{"compound": "Cu3AsTe4", "space_group": "I-42m", "system": "-1% uniaxial strain along [100]", "method": "r2SCAN meta-GGA", "remark": "metallic, and in good metals electrons carry most of the heat; the lattice part leaves out scattering by electrons, so may be too high", "lowest q = 0 optical phonon frequency ν_opt (minus sign if imaginary) [cm⁻¹]": 56.73, "lattice thermal conductivity (κ_xx + κ_yy + κ_zz)/3 at 300 K [W m-1 K-1]": 6.236, "phonon thermal conductivity κ_ph in the plane normal to c at 300 K [W m-1 K-1]": 6.637, "κ_L,c(300 K) [W m-1 K-1]": 5.434, "Tr(κ_L)/3 at 300 K with zero isotopic mass variance [W m-1 K-1]": 6.338, "expt.": "unstrained Cu3AsTe4 (phase not stated): thermal conductivity = 5.9 W/(m K) (300 K)"}
{"compound": "Pd5Te", "space_group": "Cmmm", "method": "r2SCAN meta-GGA", "ρλ figure of merit along the worst transport axis [×10⁻¹⁶ Ω m²]": 17.5}
{"compound": "BiSb3Se6", "space_group": "P21/m", "method": "r²SCAN+rVV10 shifted to the HSE06 gap", "RI (long-wavelength limit)": 3.98, "high-frequency dielectric constant": 15.8, "refractive index at 589 nm": 5.06, "birefringence Δn at long wavelengths": 0.427, "optical birefringence at 589 nm": 0.987, "absorption threshold for vertical transitions at α = 1 μm⁻¹ [eV]": 1.14}
{"compound": "Rb2LiUCl6", "space_group": "Fm-3m", "method": "r²SCAN+U", "NN Li–Cl separation [Å]": 2.55, "NN U–Cl separation [Å]": 2.74, "NN Rb–Cl separation [Å]": 3.74}
{"compound": "Ir3Ge7", "space_group": "Im-3m", "method": "r2SCAN meta-GGA", "N(E_F) with SOC [per eV per atom]": 0.13}
{"compound": "Nb2Ru3Sn2", "space_group": "R3m", "method": "r²SCAN + spin-orbit coupling", "remark": "The undoped crystal's own electrons and holes change the coefficient by 10 μV/K or more up to 10¹⁸ per cm³ at 300 K, up to 10¹⁹ at 600 K and up to 10²⁰ at 900 K, and the second set's often at heavier doping and lower temperature too. Those values, of which some even have their sign reversed, hang on the gap, and on giving electrons and holes the same relaxation time. HSE06 gives these bands a gap of 0.69 eV", "intrinsic Seebeck coefficient at 300 K [μV/K]": -236, "intrinsic Seebeck coefficient at 600 K [μV/K]": -119, "intrinsic Seebeck coefficient at 900 K [μV/K]": -70}
{"compound": "Hf3Fe2In", "space_group": "P4/mmm", "method": "r2SCAN meta-GGA", "color coordinate L*": 76, "a* (CIELAB colour)": 0.00, "CIELAB yellow-blue coordinate b*": -2, "CIELAB chroma": 2}
{"compound": "RbBiSnBr6", "space_group": "P312", "method": "r²SCAN+rVV10", "NN Bi–Br separation [Å]": 2.87, "NN Sn–Br separation [Å]": 2.98, "NN Rb–Br separation [Å]": 3.38}
{"compound": "CrAlF6", "space_group": "P4/mmm", "system": "P4/mmm order with 33% unlike pairs", "method": "DFT-LDA", "maximum atom-resolved spin moment [Bohr magnetons]": 2.654}
{"compound": "Rb3TeF7", "space_group": "P4/mbm", "method": "r2SCAN meta-GGA", "ΔH_f [eV per atom]": -2.63}
{"compound": "Ag2Be2SnS5", "space_group": "P1", "method": "r²SCAN+rVV10", "volume per atom [Å³/atom]": 19.4}
{"compound": "amorphous germanium-antimony-selenium (31 at.% Ge, 22 at.% Sb and 47 at.% Se)", "method": "r²SCAN+rVV10", "remark": "a learned potential made the glass", "Born effective charge averaged over Ge atoms [e]": 1.89, "Born effective charge averaged over Sb atoms [e]": 1.75, "Born effective charge averaged over Se atoms [e]": -2.09}
{"compound": "Cs2La3BiTe4", "space_group": "Immm", "method": "r²SCAN+rVV10", "mass density [g/cm3]": 5.62, "formation energy with respect to competing phases [meV/atom]": 54, "E_coh per atom [eV per atom]": 4.29}
{"compound": "SmScO3", "space_group": "Pnma", "method": "PBE+D3", "high-frequency dielectric constant": 4.83}
{"compound": "Cm2TeS2", "space_group": "P-3m1", "method": "r²SCAN+rVV10 shifted to the HSE06 gap", "RI (long-wavelength limit)": 2.76, "high-frequency dielectric constant": 7.61, "refractive index at 589 nm": 3.03, "birefringence Δn at long wavelengths": 0.031, "optical birefringence at 589 nm": 0.055, "absorption threshold for vertical transitions at α = 1 μm⁻¹ [eV]": 2.72}
{"compound": "Li2YScTe4", "space_group": "P2/m", "method": "r²SCAN shifted to the HSE06 gap + spin-orbit coupling", "RI (long-wavelength limit)": 2.87, "high-frequency dielectric constant": 8.23, "refractive index at 589 nm": 3.56, "birefringence Δn at long wavelengths": 0.194, "optical birefringence at 589 nm": 0.562, "absorption threshold for vertical transitions at α = 1 μm⁻¹ [eV]": 1.88}
{"compound": "GaTi5S8", "space_group": "Cm", "method": "r2SCAN meta-GGA", "volume per atom [Å³/atom]": 18.8}
{"compound": "Sc5MgIn3", "space_group": "P6_3/mcm", "method": "r2SCAN meta-GGA", "volume per atom [Å³/atom]": 22.8}
{"compound": "MoCrW", "space_group": "P-4m2", "method": "DFT (PBEsol)", "ΔH_f [eV per atom]": 0.30}
{"compound": "Tc3CoRu9", "space_group": "Pm", "method": "r2SCAN meta-GGA", "rigidity modulus [GPa]": 116, "Young's modulus [GPa]": 306}
{"compound": "Sr2O(CN2)", "space_group": "R-3m", "system": "n-type carriers", "method": "r²SCAN + spin-orbit coupling", "peak relaxation-time-normalized power factor at 300 K [×10¹⁰ W/(m K² s)]": 16, "peak relaxation-time-normalized power factor at 600 K [×10¹⁰ W/(m K² s)]": 46, "peak relaxation-time-normalized power factor at 900 K [×10¹⁰ W/(m K² s)]": 77}
{"compound": "LiAs", "space_group": "P21/c", "system": "holes", "method": "r²SCAN + spin-orbit coupling", "remark": "The undoped crystal's own electrons and holes change the coefficient by 10 μV/K or more up to 10¹⁹ per cm³ at 900 K, and the second set's often at heavier doping and lower temperature too. Those values hang on the gap, and on giving electrons and holes the same relaxation time. r2SCAN usually makes a gap too narrow. HSE06 gives these bands a gap of 0.98 eV", "peak relaxation-time-normalized power factor at 300 K [×10¹⁰ W/(m K² s)]": 8.9, "peak relaxation-time-normalized power factor at 600 K [×10¹⁰ W/(m K² s)]": 22, "peak relaxation-time-normalized power factor at 900 K [×10¹⁰ W/(m K² s)]": 37}
{"compound": "Ga2TeSe2", "space_group": "I4_1md", "system": "n-type carriers", "method": "HSE06 + spin-orbit coupling", "max. power factor/τ (Seebeck magnitude ≥ 100 μV/K, T = 300 K) [×10¹⁰ W/(m K² s)]": 12}
{"compound": "BaNiCrS3", "space_group": "Cmcm", "method": "r2SCAN meta-GGA", "Ni quadrupolar coupling constant C_Q (absolute value) [MHz]": 36.2, "highest ν_NQR(Ni) [MHz]": 18.1, "V_zz at the Cr nucleus [×10²¹ V/m²]": 1.49, "EFG asymmetry (Cr)": 0.44, "Cr quadrupolar coupling constant C_Q (absolute value) [MHz]": 5.40, "highest ν_NQR(Cr) [MHz]": 2.78}